According to r²SCAN+rVV10 with HSE06 band edges, Pm-3m SrZrO3(100) on F-43m GaAs(100), fit 2 has a valence offset (film less substrate) of -2.14 eV and a conduction offset (film less substrate) of 1.40 eV.

According to r²SCAN + spin-orbit coupling, CB electrons in Ba₅Hf₄S₁₃ (I4/mmm) (remark: The undoped crystal's own electrons and holes change the coefficient by 10 μV/K or more up to 10¹⁸ per cm³ at 900 K, and the second set's often at heavier doping and lower temperature too. Those values hang on the gap, and on giving electrons and holes the same relaxation time. r2SCAN usually makes a gap too narrow. HSE06 gives these bands a gap of 1.37 eV) has a Seebeck coefficient at 600 K (doping 1e+18 per cm³) of -486 μV/K, a Seebeck coefficient at 600 K (doping 1e+19 per cm³) of -289 μV/K and a Seebeck coefficient at 600 K (doping 1e+20 per cm³) of -109 μV/K.

At the r²SCAN+U level, the Si–V antisite pair in VSiF₆ (R3̄) (charge: 0) shows an energy to exchange two nearby atoms of 5.21 eV.

According to DFT (r2SCAN), Zr₅IrIn₄ (P4/mmm) has a density of 8.733 g/cm³, a mean distance to the nearest neighbour of 3.031 Å, a lattice constant a of 3.110 Å, a lattice constant c of 21.78 Å and a mean distance from the Zr site to its first shell of neighbours of 3.082 Å.

At the rVV10 level, Bi4SeS (P-3m1) shows a density of states within about 0.4 eV of the Fermi level of 0.526 states/eV per atom.

According to hybrid DFT (HSE06), Sr₆AsS₄ (Cmcm) has a calculated least direct gap of 0.30 eV.

At the DFT (r2SCAN) level, Ti9In2Ga (P4/mmm) shows a bulk modulus of 101 GPa.

At the r²SCAN+rVV10 level, Sr₃N (P6₃/mcm) (remark: metallic, and in good metals electrons carry most of the heat) shows a bulk over shear modulus of 2.01, a longitudinal sound speed of 3.28 km/s, a transverse sound speed of 1.79 km/s, a mean sound speed of 2.00 km/s, a Debye temperature of 179 K and a minimum lattice thermal conductivity of 0.34 W/(m K).

According to DFT (r2SCAN), W₂NiRh (Pmm2) has an absorption of a small sphere in water (400 to 700 nm) of 9.1 μm²/μm³ and an absorption of a small sphere in water (700 to 1350 nm) of 4.0 μm²/μm³.

At the DFT (r2SCAN) level, 237Np Mössbauer spectroscopy of Cs₃Np₂OCl₁₀ (C2/m) shows a mean isomer shift against NpAl2 of -18 mm/s.

According to r²SCAN+rVV10, Ba₆In₂OF (Fm3̄m) has an electrons per atom (filled shells, Ba 5p) of 5.9, a band centre from the Fermi level (filled shells, Ba 5p) of -14.27 eV, an electrons per atom (filled shells, In 5s) of 1.6, a band centre from the Fermi level (filled shells, In 5s) of -4.62 eV, an electrons per atom (filled shells, In 5p) of 3.4 and a band centre from the Fermi level (filled shells, In 5p) of -0.57 eV.

According to DFT (r2SCAN), Zn₂(HPO₃)₂·5H₂O (P1̄) has a gap slope with pressure of 61.3 meV/GPa, a calculated gap slope with log volume of -1.52 eV, a calculated least direct gap slope with log volume of -1.55 eV and a hydrostatic bulk modulus of 24.8 GPa.

At the DFT (r2SCAN) level, SrAgSn₃ (I4mm) shows an energy of formation of -0.3 eV per atom.

According to DFT (r2SCAN), Sr₆Zn₅In (Cmmm) has an absorption of a small sphere in water (400 to 700 nm) of 35 μm²/μm³ and an absorption of a small sphere in water (700 to 1350 nm) of 7.4 μm²/μm³.

At the AM05 level, Ti3Si (Pmmn) (remark: doubtful: the average over energy may be far from the value at the Fermi level itself, and can even change the other way) shows a density of states within about 0.4 eV of the Fermi level of 0.922 states/eV per atom.

According to DFT (r2SCAN), RbDyO₂ (R3̄m) (T/K = 600) has a lattice thermal conductivity within one 100 nm grain (a) of 3.7 W/(m K), a lattice thermal conductivity within one 100 nm grain (b) of 3.7 W/(m K) and a lattice thermal conductivity within one 100 nm grain (c) of 1.7 W/(m K).

At the r²SCAN+U level, Rb2NaCrO4 (P21) shows an energy above hull of 0.0 meV/atom and a density of 3.69 g/cm³.

According to r²SCAN + spin-orbit coupling, high-pressure delta-vanadium(V) oxide has a undoped conductivity over relaxation time (900 K) of 0.00060 ×10¹⁸ per Ω m s.

At the r²SCAN+U level, spinel CdFe2O4 (Fd-3m) shows a gap slope with pressure of -2.7 meV/GPa, a calculated gap slope with log volume of 0.46 eV, a calculated least direct gap slope with log volume of -0.05 eV, a log moment slope with log volume of 0.08 and a hydrostatic bulk modulus of 170 GPa.

According to DFT (r2SCAN), LaNiIr₂ (R3̄m) has an absorption of a small sphere in water (400 to 700 nm) of 13 μm²/μm³ and an absorption of a small sphere in water (700 to 1350 nm) of 3.0 μm²/μm³.

At the DFT (r2SCAN) level, Zn₂SiS₄ (I4̄2m) (T/K = 300) shows a lattice thermal conductivity within one 100 nm grain (a) of 4.4 W/(m K), a lattice thermal conductivity within one 100 nm grain (b) of 4.4 W/(m K) and a lattice thermal conductivity within one 100 nm grain (c) of 6.4 W/(m K).

At the r²SCAN+rVV10 level, Rb₂Cd₂InCl₇ (I4/mmm) shows a nearest neighbours (Cd–Cl) of 2.56 Å, a nearest neighbours (Rb–Cl) of 3.22 Å and a nearest neighbours (In–Cl) of 3.57 Å.

At the HSE06 with r²SCAN's spin-orbit shift level, a WTe₂/MoSe₂ heterobilayer shows a calculated lower sheet's gap of 1.795 eV and a calculated upper sheet's gap of 1.139 eV.

At the r²SCAN+rVV10 level, NiIn2Sb3 (C2/c) shows a volume of 24 Å³ per atom.